Simulation summary

Ho2 O5 Re1 (space group I4/m)
functional: r2SCAN
ab-plane hole mass: 11 m0
effective mass of holes in the c direction: 1.4 m0

Ba2 F6 Zn1 (space group Cmce)
functional: r2SCAN
effective mass of holes in the c direction: 3.9 m0
effective hole mass parallel to b: 3.9 m0

NaCu3O2 (space group Ibam)
functional: r2SCAN
effective mass of holes in the c direction: 0.84 m0
a-axis hole mass mh,a: 1.7 m0
effective hole mass parallel to b: 5.2 m0

K3 Pm1 Se6 Y2 (space group C2/m)
functional: r2SCAN+rVV10
a-axis hole mass mh,a: 0.53 m0
effective hole mass parallel to b: 0.53 m0
effective mass of holes along c*: 2.9 m0